Computed values

* Ta₄GeC₃ (space group P6₃/mmc, hexagonal): PBEsol net magnetic moment 0.00 μB/formula unit
* Ba₂LaC₁₀O₃ (space group Pmm2, orthorhombic): r²SCAN net magnetic moment 0.00 μB/formula unit
* Li₂CaMn₃O₈ (space group R3̄m, rhombohedral): PBE+U (remark: another spin order may be lower) net magnetic moment 9.00 μB/formula unit
* half-Heusler MnNiSb (space group F-43m): vdW-DF-cx net magnetic moment 4.00 μB/formula unit
* B2 SiCo: revPBE net magnetic moment 0.64 μB/formula unit
* Ba₈O₇ (space group Fm3̄m, cubic): optB86b-vdW (remark: the magnetic order is undecided) net magnetic moment 1.25 μB/formula unit
* MgMnNi₄Au₂N₂ (space group I4/mmm, tetragonal): HISS (remark: not the ground state) net magnetic moment 5.71 μB/formula unit
* CoNi₃V₈ (space group Pm3̄m, cubic): r²SCAN (remark: another spin order may be lower) net magnetic moment 10.08 μB/formula unit
* Sr₂MnSnO₆ (space group I4/m, tetragonal): HSE06 (remark: other calculations of this phase find no net moment) net magnetic moment 3.0 μB/formula unit
* ScIn(AsO₄)₂ (space group P2₁/c, monoclinic): r²SCAN net magnetic moment 0.00 μB/formula unit
* scandium tantalate (space group I4̄m2, tetragonal): HSE06 net magnetic moment 0.00 μB/formula unit
* Y₂Mo₂O₇ pyrochlore: HSE06 net magnetic moment 4.00 μB/formula unit